DFT results

When a randomly substituted solid solution of Ag<sub>0.333</sub>Cu<sub>2.667</sub>PSe<sub>4</sub> (Pmn2<sub>1</sub>, No. 31) is calculated with HSE06 hybrid DFT, the E<sub>c</sub>(k ≈ (0, 0, 0.37)) − E<sub>VBM</sub> is 1.18 eV.